According to DFT-r2SCAN, InSnGeTe (space group P-3m1) has a magnetic moment of 0.00 μB/formula unit.
According to r²SCAN+U, MnTiO2 (space group I41/amd) has a net magnetic moment of 3.0 μB/formula unit.
According to DFT-r2SCAN, CrMn2Ru5 (space group Cm) has a total magnetic moment per formula unit of 0.00 μB.
According to DFT-PBEsol, FeCo2Ni (space group P4mm) (remark: another spin order may be lower) has a net magnetic moment per formula unit of 6.54 μB.
At the r²SCAN+U level, Fe7(PO4)6 (space group P-1) shows a net magnetic moment of 0.00 μB per formula unit.
According to DFT-HSE06, Ir2CoCuAl4 (space group C222) (remark: another spin order may be lower) has a net moment of 1.93 μB per formula unit.
According to DFT-HSE06, RbCo2Se2 (space group I4/mmm) (remark: other calculations of this phase find no net moment) has a magnetic moment of 5.0 μB/formula unit.
According to r²SCAN+D4, GeSb2Po2Te2 (space group R-3m) has a net moment of 0.00 μB/formula unit.
At the SCAN level, Nb2TiVS5O3 (space group Cm) (remark: another spin order may be lower) shows a total magnetic moment of 2.15 μB per formula unit.
At the DFT-PBE level, CoFe (space group R-3m) shows a magnetic moment of 3.92 μB per formula unit.
At the vdW-DF3-opt2 level, La2SbCl2 (space group P-3m1) shows a net moment of 0.00 μB/formula unit.
At the r²SCAN+U level, WMoO3 (space group R3c) shows a total magnetic moment of 0.00 μB per formula unit.
At the DFT-r2SCAN level, Sr2V2AsO3 (space group P2/c) (remark: the magnetic order is undecided) shows a magnetic moment of 0.00 μB/formula unit.
At the DFT-r2SCAN level, Ca4FeO5 (space group R-3m) (remark: the magnetic order is undecided) shows a total spin moment of 4.0 μB per formula unit.
According to r²SCAN+rVV10, Sc2Sn3Br12 (space group P21/m) has a magnetic moment per formula unit of 0.00 μB.
According to r²SCAN+rVV10, KC6F (space group P-6m2) has a total magnetic moment per formula unit of 0.00 μB.